Simulation summary

According to DFT (r2SCAN), V2Pd6Pt (C2/m, no. 12) has a states at the Fermi level per eV per atom of its element (V 3d) of 1.63, a states at the Fermi level per eV per atom of its element (Pd 4d) of 0.53 and a states at the Fermi level per eV per atom of its element (Pt 5d) of 0.57.
At the DFT (r2SCAN) level, Hf2ZrTi3N6 (C2/m, no. 12) shows a states at the Fermi level per eV per atom of its element (Hf 5d) of 0.32, a states at the Fermi level per eV per atom of its element (Zr 4d) of 0.39, a states at the Fermi level per eV per atom of its element (Ti 3d) of 0.94 and a states at the Fermi level per eV per atom of its element (N 2p) of 0.10.
According to DFT (r2SCAN), ZrMn4Al (F-43m, no. 216) has a states at the Fermi level per eV per atom of its element (Zr 4d) of 0.63, a states at the Fermi level per eV per atom of its element (Mn 3d) of 0.67 and a states at the Fermi level per eV per atom of its element (Al 3p) of 0.31.
According to DFT (r2SCAN), CaCu3Ir4O12 (Im-3, no. 204) has a states at the Fermi level per eV per atom of its element (Ca 3d) of 0.012, a states at the Fermi level per eV per atom of its element (Cu 3d) of 0.27, a states at the Fermi level per eV per atom of its element (Ir 5d) of 0.72 and a states at the Fermi level per eV per atom of its element (O 2p) of 0.23.
At the DFT (r2SCAN) level, Au4Ga4Sn3 (Immm, no. 71) shows a states at the Fermi level per eV per atom of its element (Au 5d) of 0.088, a states at the Fermi level per eV per atom of its element (Ga 4s) of 0.12, a states at the Fermi level per eV per atom of its element (Ga 4p) of 0.32, a states at the Fermi level per eV per atom of its element (Sn 5s) of 0.075 and a states at the Fermi level per eV per atom of its element (Sn 5p) of 0.50.
At the DFT (r2SCAN) level, Ba3Ag2In (Cmmm, no. 65) shows a states at the Fermi level per eV per atom of its element (Ba 5d) of 0.67, a states at the Fermi level per eV per atom of its element (Ag 4d) of 0.022, a states at the Fermi level per eV per atom of its element (In 5s) of 0.037 and a states at the Fermi level per eV per atom of its element (In 5p) of 0.81.
According to DFT (r2SCAN), EuReO4 (Cmcm, no. 63) has a states at the Fermi level per eV per atom of its element (Eu 5d) of 0.051, a states at the Fermi level per eV per atom of its element (Eu 4f) of 3.51, a states at the Fermi level per eV per atom of its element (Re 5d) of 0.76 and a states at the Fermi level per eV per atom of its element (O 2p) of 0.13.
According to r²SCAN+rVV10, La6RhBi2 (P-62m, no. 189) has a states at the Fermi level per eV per atom of its element (La 5d) of 0.94, a states at the Fermi level per eV per atom of its element (La 4f) of 0.083, a states at the Fermi level per eV per atom of its element (Rh 4d) of 0.24, a states at the Fermi level per eV per atom of its element (Bi 6s) of 0.014 and a states at the Fermi level per eV per atom of its element (Bi 6p) of 0.11.
According to r²SCAN+rVV10, SrCa2F (Fd-3m, no. 227) has a states at the Fermi level per eV per atom of its element (Sr 4d) of 0.62, a states at the Fermi level per eV per atom of its element (Ca 3d) of 0.29 and a states at the Fermi level per eV per atom of its element (F 2p) of 0.013.
At the DFT (r2SCAN) level, Mg8PdSi2 (C2/m) shows a states at the Fermi level per eV per atom of its element (Pd 4d) of 0.087 and a states at the Fermi level per eV per atom of its element (Si 3p) of 0.19.
At the DFT (r2SCAN) level, La2YbNiPt2Pb3 (Amm2, no. 38) shows a states at the Fermi level per eV per atom of its element (La 5d) of 0.40, a states at the Fermi level per eV per atom of its element (La 4f) of 0.057, a states at the Fermi level per eV per atom of its element (Yb 5d) of 0.26, a states at the Fermi level per eV per atom of its element (Yb 4f) of 3.49, a states at the Fermi level per eV per atom of its element (Ni 3d) of 0.44 and a states at the Fermi level per eV per atom of its element (Pt 5d) of 0.14.
According to DFT (r2SCAN), CuMnFeTe4 (P4122, no. 91) has a states at the Fermi level per eV per atom of its element (Cu 3d) of 0.19, a states at the Fermi level per eV per atom of its element (Mn 3d) of 0.25, a states at the Fermi level per eV per atom of its element (Fe 3d) of 0.50, a states at the Fermi level per eV per atom of its element (Te 5s) of 0.013 and a states at the Fermi level per eV per atom of its element (Te 5p) of 0.49.
According to DFT (r2SCAN), MgInGa3 (P21/c, no. 14) has a states at the Fermi level per eV per atom of its element (In 5s) of 0.10, a states at the Fermi level per eV per atom of its element (In 5p) of 0.30, a states at the Fermi level per eV per atom of its element (Ga 4s) of 0.071 and a states at the Fermi level per eV per atom of its element (Ga 4p) of 0.28.
At the DFT (r2SCAN) level, MgAu5Zn2 (Fmm2) shows a states at the Fermi level per eV per atom of its element (Au 5d) of 0.076 and a states at the Fermi level per eV per atom of its element (Zn 3d) of 0.005.
At the DFT (r2SCAN) level, RhPt5Zn4 (P4/mmm, no. 123) shows a states at the Fermi level per eV per atom of its element (Rh 4d) of 1.14, a states at the Fermi level per eV per atom of its element (Pt 5d) of 0.28 and a states at the Fermi level per eV per atom of its element (Zn 3d) of 0.009.
According to DFT (r2SCAN), ScMgPd2Al2 (P-3m1, no. 164) has a states at the Fermi level per eV per atom of its element (Sc 3d) of 0.99, a states at the Fermi level per eV per atom of its element (Pd 4d) of 0.18 and a states at the Fermi level per eV per atom of its element (Al 3p) of 0.53.
According to DFT (r2SCAN), Gd2YNiPt2Sn3 (Amm2, no. 38) has a states at the Fermi level per eV per atom of its element (Gd 5d) of 0.33, a states at the Fermi level per eV per atom of its element (Gd 4f) of 0.017, a states at the Fermi level per eV per atom of its element (Y 4d) of 0.31, a states at the Fermi level per eV per atom of its element (Ni 3d) of 0.30, a states at the Fermi level per eV per atom of its element (Pt 5d) of 0.13 and a states at the Fermi level per eV per atom of its element (Sn 5s) of 0.035.
According to DFT (r2SCAN), Ba4Ga5 (P63/mmc, no. 194) has a states at the Fermi level per eV per atom of its element (Ba 5d) of 0.58, a states at the Fermi level per eV per atom of its element (Ga 4s) of 0.026 and a states at the Fermi level per eV per atom of its element (Ga 4p) of 0.27.
At the DFT (r2SCAN) level, Ti6NbZn (P4/mmm, no. 123) shows a states at the Fermi level per eV per atom of its element (Ti 3d) of 1.21, a states at the Fermi level per eV per atom of its element (Nb 4d) of 0.61 and a states at the Fermi level per eV per atom of its element (Zn 3d) of 0.019.
At the DFT (r2SCAN) level, RhIr2Zn (C2/m) shows a states at the Fermi level per eV per atom of its element (Rh 4d) of 1.10, a states at the Fermi level per eV per atom of its element (Ir 5d) of 1.11 and a states at the Fermi level per eV per atom of its element (Zn 3d) of 0.030.
At the DFT (r2SCAN) level, BaIr2GaSi (P4/nmm) shows a states at the Fermi level per eV per atom of its element (Ba 5d) of 0.31, a states at the Fermi level per eV per atom of its element (Ir 5d) of 0.31, a states at the Fermi level per eV per atom of its element (Ga 4s) of 0.079, a states at the Fermi level per eV per atom of its element (Ga 4p) of 0.20 and a states at the Fermi level per eV per atom of its element (Si 3p) of 0.19.
At the DFT (r2SCAN) level, SrCa2Ag2Ge2 (R-3m, no. 166) shows a states at the Fermi level per eV per atom of its element (Sr 4d) of 0.12, a states at the Fermi level per eV per atom of its element (Ca 3d) of 0.17, a states at the Fermi level per eV per atom of its element (Ag 4d) of 0.020, a states at the Fermi level per eV per atom of its element (Ge 4s) of 0.001 and a states at the Fermi level per eV per atom of its element (Ge 4p) of 0.10.
At the DFT (r2SCAN) level, TaW (Cmme, no. 67) shows a states at the Fermi level per eV per atom of its element (Ta 5d) of 0.72 and a states at the Fermi level per eV per atom of its element (W 5d) of 0.42.
At the DFT (r2SCAN) level, LaTaAsO (P4/nmm, no. 129) shows a states at the Fermi level per eV per atom of its element (La 5d) of 0.088, a states at the Fermi level per eV per atom of its element (La 4f) of 0.037, a states at the Fermi level per eV per atom of its element (Ta 5d) of 1.16, a states at the Fermi level per eV per atom of its element (As 4s) of 0.021, a states at the Fermi level per eV per atom of its element (As 4p) of 0.30 and a states at the Fermi level per eV per atom of its element (O 2p) of 0.051.